C10H2Cl4F3NO2 [P-1] | r2SCAN+rVV10 | formation enthalpy -0.55 eV per atom
tetragonal NiO4Te [I4_1md] | r2SCAN+U | calculated direct band gap 0.47 eV | calculated band gap with SOC 0.18 eV
tetragonal Ag2GeMgS4 [I-4] | DFT (r2SCAN) | elastic stiffness C16 0.2 GPa
tetragonal CuGaInKTe4 [I-4] | hybrid DFT (HSE06) (remark: doubtful: it relaxed to a cell whose proportions differ from the given one's by over 8%) | calculated E_g^dir 1.002 eV | hole effective mass m_h* harmonically averaged over directions 0.422 m₀
Ga2Mg2S5, atomically thin sheet, bilayer, parallel stacking, S above subsurface S | r2SCAN+D3(BJ) | electron affinity χ 3.86 eV
tetragonal TaMoN (001) on a tetragonal ZrO2 (001) substrate | r2SCAN+rVV10 (remark: this method failed a lab check: work of separation) | work of interfacial separation 2.44 J/m^2
RbPd(SO4)2 [C2/m] | DFT (r2SCAN) | conduction-band density-of-states effective mass 4.5 m₀ | effective density of states in the conduction band at 300 K 2.4e+20 cm^-3 | E(next same-spin CB) − E(lowest CB) 0.47 eV | effective mass of a hole (m*_h) 8.8 m₀ | valence-band density-of-states effective mass 8.5 m₀ | hole effective density of states (Nv) at 300 K 6.2e+20 cm^-3
SnSi2Ge2 [Cm] | DFT (r2SCAN) | cell volume per atom 23.8 A^3/atom
orthorhombic La6PtZn5 [Cmmm] | DFT (r2SCAN) | number of electrons in occupied 5d states per La atom 2.5 | centroid of the occupied La 5d PDOS (E_F = 0) -1.82 eV | number of electrons in occupied 4f states per La atom 0.2 | centroid of the occupied La 4f PDOS (E_F = 0) -1.24 eV | number of electrons in occupied 5d states per Pt atom 8.9 | centroid of the occupied Pt 5d PDOS (E_F = 0) -3.36 eV
monoclinic CaFeLaNiO6 [Pc] | r2SCAN+U | magnetization M 0.50 μ_B/atom
rhombohedral O12P3Sb2 [R-3] | DFT (r2SCAN) | magnetisation μ_0M 0.051 T
orthorhombic Al2BaN4O4Si3 [Cmc2_1], conduction electrons | r2SCAN with spin–orbit coupling | Seebeck coefficient α for a doping density of 1e+18/cm³ at 300 K -424 uV/K | Seebeck coefficient α for a doping density of 1e+19/cm³ at 300 K -232 uV/K | Seebeck coefficient α for a doping density of 1e+20/cm³ at 300 K -79 uV/K
hexagonal P12Rh19Sr5 [P-62m] | DFT (r2SCAN) | average Bader charge of Sr 1.35 e | average Bader charge of Rh -0.19 e | average Bader charge of P -0.26 e
cubic BMn2Pd6 [Fm-3m] | DFT (r2SCAN) | cell volume per atom 14.3 A^3/atom
tetragonal Co2SbSiY [I4mm] | PBEsol+DMFT | largest paramagnetic-state d-shell local moment at long times 0.366 Bohr magnetons | maximum equal-time d-shell moment 1.390 Bohr magnetons | mass enhancement m*/m 1.659
K4OBr2 [I4/mmm], electrons | r2SCAN with spin–orbit coupling | Seebeck coefficient α for a doping density of 1e+18/cm³ at 300 K -382 uV/K | Seebeck coefficient α for a doping density of 1e+19/cm³ at 300 K -194 uV/K | Seebeck coefficient α for a doping density of 1e+20/cm³ at 300 K -59 uV/K
monoclinic Al2CaO5Sr [Cm] | SevenNet-0 (machine-learned potential) | formation enthalpy -3.01 eV per atom
rhombohedral PtS7SeSn3 [R3m] | DFT (r2SCAN) | lowest zone-centre optic mode frequency (negative when imaginary) 68.54 cm^-1 | average lattice thermal conductivity at 300 K 8.358 W/m·K | phonon thermal conductivity κ_ph in the plane normal to c at 300 K 7.229 W/m·K | lattice contribution to the c-axis thermal conductivity at 300 K 10.62 W/m·K | isotropic average of the lattice thermal conductivity tensor at 300 K in the absence of isotopic disorder 8.506 W/m·K
monoclinic BS5Sc6 [C2/m] | DFT (r2SCAN) | scandium 3d density of states at the Fermi energy per eV per scandium atom 0.66 | boron 2p density of states at the Fermi energy per eV per boron atom 0.089 | sulfur 3p density of states at the Fermi energy per eV per sulfur atom 0.053
monoclinic Ca3N6Np2Pa [C2/m] | DFT (r2SCAN) | shortest Pa–N bond length 2.34 Å | shortest Np–N bond length 2.42 Å | shortest Ca–N bond length 2.57 Å
orthorhombic Lu2O5Se [Aem2] | DFT (PBEsol) (remark: doubtful: it includes the strain energy of another functional's geometry) | formation enthalpy -2.51 eV per atom
hexagonal Ge2Hf3SiW3 [P-62m] | DFT (PBEsol) | lowest zone-centre optic mode frequency (negative when imaginary) 89.48 cm^-1
monoclinic C7H8N4Te [P2_1], -3% (010) biaxial strain | HSE06+D3 | effective mass of electrons 4.17 m₀
trigonal F6Mn2Sr [P-31m] | r2SCAN+U and HSE06 | ω_LO,max 464 cm^-1